First-principles data

## LiMg2 (space group P-3m1)
PET-OMat-S (machine-learned potential) results
unit cell volume: 130.4 Å³
number of formula units Z: 2

## tetragonal LiCdBN₂ (space group I4̄m2)
HSEsol results
unit cell volume: 144.6 Å³
number of atoms in the cell: 10
volume per atom: 14.46 Å³

## hexagonal Au₂B (space group P6₃/mmc)
HSE results
cell volume V (Z = 2): 86.00 Å³
volume per atom: 14.33 Å³

## cubic Cs₂RbLaF₆ (space group Fm3̄m)
r²SCAN results
conventional cell volume (40 atoms): 982.3 Å³

## Ca3Bi2 (space group R-3c)
r²SCAN+rVV10 results
unit cell volume (hexagonal axes, Z = 6): 1154 Å³
volume per atom: 38.48 Å³

## NbWMo2 (space group Fm-3m)
LAK results
volume of the conventional unit cell: 269.6 Å³
number of formula units Z: 4
volume per atom: 16.85 Å³

## NdRhGe2 (space group Cmcm)
r²SCAN results
cell volume V (Z = 4): 320.0 Å³

## tetragonal Zn₂SSe (space group P4̄m2)
PET-OMat-S (machine-learned potential) results
volume of the unit cell: 87.48 Å³
number of formula units Z: 1

## rhombohedral Y₃Sc₄N₇ (space group R3m)
PET-MAD-S 1.6 (machine-learned potential) results
unit-cell volume (hexagonal axes): 534.7 Å³
number of atoms in the cell: 42

## tetragonal Cs₂MnPdCl₆ (space group P4/mmm)
r²SCAN+U+rVV10 results
volume of the conventional unit cell (10 atoms): 255.0 Å³

## cubic KNa₂GaH₆ (space group Fm3̄m)
HSE12s results
unit cell volume (Z = 4): 577.4 Å³

## monoclinic Sn₃TeSeI₂ (space group Cm)
DFT-LDA results
unit cell volume: 468.7 Å³
number of formula units Z: 2

## rhombohedral BiSbSeTe₂ (space group R3̄m)
r²SCAN+D4 results
volume of the unit cell (hexagonal axes): 965.4 Å³
number of formula units Z: 6
volume per atom: 32.18 Å³

## trigonal MgHg₃S₂Te₂ (space group P3m1)
GGA-PBE results
unit cell volume: 245.5 Å³
number of formula units Z: 1
volume per atom: 30.69 Å³

## PtGe2 (space group Fm-3m)
r²SCAN results
conventional cell volume: 217.7 Å³
number of formula units Z: 4
volume per atom: 18.14 Å³

## tetragonal Nb₃Si₂ (space group P4/mbm)
r²SCAN+D3(BJ) results
unit-cell volume: 156.4 Å³
number of formula units Z: 2
volume per atom: 15.64 Å³

## Si (space group I-43m)
GFN1-xTB (tight binding) results
volume of the unit cell: 1112 Å³
number of atoms in the cell: 46
volume per atom: 24.17 Å³

## trigonal Hg₂SSe (space group P3m1)
GGA-PBE results
cell volume V: 115.8 Å³
number of formula units Z: 1
volume per atom: 28.94 Å³

## monoclinic Zn₂ZrTi₂SnO₁₀ (space group Cm)
rigid-ion Morse (force field) results
cell volume V: 398.1 Å³
number of atoms in the cell: 32

## tetragonal AuIn₂ (space group I4/mmm)
GGA-PBE results
cell volume: 142.9 Å³
number of formula units Z: 2
volume per atom: 23.81 Å³

## cubic ScCu₄Sn (space group F4̄3m)
r²SCAN results
volume of the unit cell (Z = 4): 349.0 Å³

## orthorhombic WTi₃N₄ (space group Cmm2)
PET-OMat-S (machine-learned potential) results
unit cell volume (16 atoms): 157.1 Å³

## monoclinic ScSe₂ (space group C2/m)
r²SCAN results
conventional cell volume (Z = 4): 293.4 Å³

## NaNO2 (space group Amm2)
MACE-MPA-0 (machine-learned potential) results
remark: doubtful: it relaxed to a cell whose proportions differ from the given one's by over 8%
volume of the unit cell: 125.1 Å³
number of atoms in the cell: 8
volume per atom: 15.64 Å³

## orthorhombic TiRh₂ (space group Cmmm)
PET-OMAD-S (machine-learned potential) results
unit-cell volume: 167.4 Å³
number of formula units Z: 4

## orthorhombic Pt₃Al (space group Cmmm)
PET-OMat-S (machine-learned potential) results
conventional cell volume: 121.8 Å³
number of formula units Z: 2
volume per atom: 15.22 Å³

## orthorhombic Tm₄GaS₂ (space group Cmcm)
r²SCAN results
unit cell volume: 632.0 Å³
number of formula units Z: 4

## Ta3WO6 (space group R3)
GGA-PBEsol results
unit cell volume (hexagonal axes, 30 atoms): 334.7 Å³

## orthorhombic NaNdTi₂O₆ (space group Cmcm)
r²SCAN results
cell volume V: 453.2 Å³
number of atoms in the cell: 40

## rhombohedral LaPt₁₂B₆ (space group R3̄m)
r²SCAN results
cell volume V (hexagonal axes, Z = 3): 840.1 Å³

## cubic MgTi₃CN₃ (space group Pm3̄m)
r²SCAN results
cell volume V: 77.12 Å³
number of atoms in the cell: 8

## Co2Pd2Ni5 (space group C2/m)
GGA-PBEsol results
volume of the unit cell: 205.8 Å³
number of formula units Z: 2